DFT results

| formula | space group | functional | result |
|---|---|---|---|
| ZnGeSb | P$\bar{3}$m1, trigonal | HSE12s+SOC | cell volume V (6 atoms) 165.2 Å³; volume per atom 27.54 Å³ |
| BaSrHfZrO$_6$ | Pmmm, orthorhombic | r²SCAN | unit-cell volume 144.2 Å³; number of formula units Z 1 |
| IrInP | F$\bar{4}$3m, cubic | LDA | conventional cell volume 215.3 Å³; number of formula units Z 4 |
| Lu$_4$Te$_3$SO$_3$ | C2, monoclinic | GGA-PBEsol | cell volume V 455.5 Å³; number of formula units Z 2 |
| C$_{14}$H$_{11}$N$_5$ | P$\bar{1}$, triclinic | r2SCAN+rVV10 | unit-cell volume 564.0 Å³; number of atoms in the cell 60 |
| Mn2FeNi | Pmm2 | MEAM (force field) | cell volume V 47.68 Å³; number of formula units Z 1; volume per atom 11.92 Å³ |
| YI3 | R-3 | r2SCAN+rVV10 | volume of the unit cell (hexagonal axes, Z = 6) 1012 Å³ |
| TaNb$_2$N$_3$ | Amm2, orthorhombic | MACE-MPA-0 (machine-learned potential) | volume of the conventional unit cell (Z = 2) 130.9 Å³; volume per atom 10.91 Å³ |